Simulation summary

* In₉Pd₄Sc₁₁ (No. 65): DFT (r2SCAN) energy above hull 2 meV/atom, cohesive energy 4.16 eV/atom, states at Fermi level 0.45 per eV per atom, unenhanced Sommerfeld coefficient 25.2 mJ/(mol K²), density 6.46 g/cm³